First-principles data

rev-vdW-DF2 gives Mo3ReS5Te3 (space group #6) a unit cell volume of 247.3 Å³ and a number of atoms in the cell of 12. hybrid DFT (HSE06) gives Ba2CoSi (space group #160) a unit cell volume (hexagonal axes, 12 atoms) of 406.1 Å³ and a volume per atom of 33.84 Å³. PET-OMat-S (machine-learned potential) gives Sc6C5N (space group #12) a cell volume (Z = 2) of 303.9 Å³. DFT-PBEsol predicts that wurtzite gallium monophosphide has a unit-cell volume (Z = 2) of 82.44 Å³ and a volume per atom of 20.61 Å³. rev-vdW-DF2 predicts that Ag7PbP3S12 (space group #14) has a unit-cell volume of 1974 Å³ and a number of atoms in the cell of 92. DFT (r2SCAN) predicts that AcPd2Pb (space group Fm-3m) has a unit cell volume (Z = 4) of 378.6 Å³ and a volume per atom of 23.66 Å³. HSE03 predicts that NbCo2Cu (space group #225) (remark: doubtful: a missing or small moment may come from starting with too little spin, or none) has a conventional cell volume of 194.1 Å³, a number of atoms in the cell of 16 and a volume per atom of 12.13 Å³. DFT (r2SCAN) gives ScZrGaN (space group P63mc) a unit cell volume of 127.5 Å³, a number of atoms in the cell of 8 and a volume per atom of 15.94 Å³. DFT (r2SCAN) predicts that V4N5 (space group I4/m) has a unit cell volume (Z = 2) of 162.0 Å³. DFT (r2SCAN) gives SrV2O6 (strontium metavanadate) (space group #12) a cell volume of 278.1 Å³, a number of formula units Z of 2 and a volume per atom of 15.45 Å³. DFT (r2SCAN) predicts that VO2 (vanadium(IV) oxide) (space group #141) has a volume of the unit cell of 129.8 Å³ and a number of atoms in the cell of 12. DFT (r2SCAN) predicts that ordered Ta0.125Nb0.875N (space group #25) has a volume of the conventional unit cell of 170.5 Å³ and a number of atoms in the cell of 16. MACE-MPA-0 (machine-learned potential) predicts that Na2AgNbO4 (space group I-42m) has a unit cell volume of 270.1 Å³ and a number of atoms in the cell of 16. DFT (LDA) predicts that LaNi2Si2 (space group #139) has a unit cell volume of 155.2 Å³ and a number of atoms in the cell of 10. DFT (r2SCAN) gives InGa2NAs2 (space group Imm2) a unit cell volume (Z = 2) of 240.5 Å³. r2SCAN+rVV10 gives TlPbYCl6 (space group P-31c) a unit cell volume of 583.0 Å³ and a number of atoms in the cell of 18. DFT (r2SCAN) predicts that ZrTi2AlB (space group P4/mmm) has a cell volume (5 atoms) of 84.27 Å³. SevenNet-l3i5 (machine-learned potential) gives Y2PtZn (space group P4/mmm) a volume of the unit cell (Z = 1) of 89.58 Å³. r2SCAN+rVV10 gives NaTl3Te2 (space group #12) a unit cell volume of 868.1 Å³ and a number of atoms in the cell of 24. PET-OMAD-S (machine-learned potential) gives Al2TaC2 (space group #15) a volume of the conventional unit cell of 234.7 Å³, a number of formula units Z of 4 and a volume per atom of 11.74 Å³. DFT-PBE predicts that KMgSb (space group #129) has a volume of the conventional unit cell of 195.4 Å³, a number of atoms in the cell of 6 and a volume per atom of 32.56 Å³. hybrid DFT (HSE06) predicts that PtAg3 (space group #123) has a unit-cell volume (Z = 1) of 67.43 Å³. PET-MAD-S 1.6 (machine-learned potential) predicts that InAl3P3As (space group #25) has a conventional cell volume of 178.7 Å³ and a number of formula units Z of 1. DFT-PBEsol predicts that CaMg2WO6 (space group #14) has a conventional cell volume of 229.2 Å³ and a number of formula units Z of 2.